{"compound": "trigonal La3YAl8 (10-11)", "space_group": "P3m1", "system": "terminated by half a layer of La, with 2 Al, Al, 2 Al, La and YAl beneath", "method": "r2SCAN", "work function [eV]": 3.60}
{"compound": "TaIr2", "system": "thin film exposing the (010) face, about 12 Å thick, with Au for the outermost Ir", "method": "PBEsol", "work function [eV]": 4.79}
{"compound": "L10 MnIr (100)", "space_group": "P4/mmm", "system": "Mn-terminated, with Ir beneath", "method": "r2SCAN", "work function [eV]": 3.78}
{"compound": "Ni2Al2Se5", "space_group": "P-3m1", "system": "sheet, 2 layers", "method": "LDA", "remark": "not the ground state; doubtful", "work function [eV]": 4.17}
{"compound": "tetragonal Mg2Ir5GaB2 (100)", "space_group": "P4/mbm", "system": "B-terminated, with Ir beneath", "method": "r2SCAN", "work function [eV]": 5.14}
{"compound": "orthorhombic Nb19Ge5 (213)", "space_group": "Pmmm", "method": "r2SCAN", "work function [eV]": 3.79}
{"compound": "orthorhombic TaPdPt2 (102)", "space_group": "Pmmn", "method": "r2SCAN", "work function [eV]": 5.05}
{"compound": "ScSi3", "space_group": "Cmcm", "system": "(111) surface", "method": "r2SCAN", "work function [eV]": 3.97}
{"compound": "hexagonal LaPd2Al3 (11-20)", "space_group": "P6/mmm", "method": "r2SCAN", "work function [eV]": 3.89}
{"compound": "monoclinic Sr2Mg3Cu2 (010)", "space_group": "C2/m", "system": "Sr2Mg3Cu2-terminated, with Sr2Mg3Cu2 beneath", "method": "r2SCAN", "work function [eV]": 2.99}
{"compound": "monoclinic Ag3AuCd (112)", "space_group": "P2_1/m", "method": "r2SCAN", "work function [eV]": 4.38}
{"compound": "tetragonal MgRh2Al (110)", "space_group": "P4/mmm", "system": "10.6 Å film", "method": "r2SCAN", "work function [eV]": 4.44}